Computed values

## Ba6Ge2F (P21/c)
r²SCAN results
nearest neighbours (Ba–F): 2.74 Å
nearest neighbours (Ba–Ge): 3.35 Å

## Y3CuSnS7 (P63)
r²SCAN + spin-orbit coupling results
undoped conductivity over relaxation time (900 K): 0.00011 ×10¹⁸ per Ω m s

## Fe5Al8 (I-43m)
r²SCAN results
mean Bader charge (Fe): -1.45 e
mean Bader charge (Al): 0.91 e

## ordered Na0.75Li0.25BiSe2 (R-3m)
r²SCAN+rVV10 results
bulk modulus: 41 GPa

## Cs2Ag2HgAs2 (C2/m)
r²SCAN+rVV10 results
formation energy: -0.33 eV/atom

## ScTiNi2 (P4/mmm), (110) surface, d_slab = 6.4 Å
GGA-PBEsol results
surface energy: 1.60 J/m2

## GeSi7 (P1), (010) surface
r²SCAN results
remark: may be polar
surface energy: 1.58 J/m2

## BaZn12 (I4/mmm)
r²SCAN results
interband ε2 (0.5 eV): 106
interband ε2 (0.75 eV): 66
interband ε2 (1 eV): 56
interband ε2 (1.25 eV): 53
interband ε2 (1.5 eV): 49
interband ε2 (2 eV): 36